Simulation summary

compound; symmetry; method; result
In0.375Ga0.625As0.625P0.375/GaAs heterostructure on GaAs(001); -; HSE06 + SOC; "electron barrier from In0.375Ga0.625As0.625P0.375 into GaAs 0.114 eV; hole barrier from In0.375Ga0.625As0.625P0.375 into GaAs -0.062 eV; calculated energy gap of In0.375Ga0.625As0.625P0.375 1.252 eV; calculated energy gap of GaAs 1.304 eV"
HILi; C2/m, no. 12; r²SCAN+rVV10; "electron effective mass m_e* at 7° to [10−1] 0.97 m_e; electron mass transverse to that direction 0.45 m_e"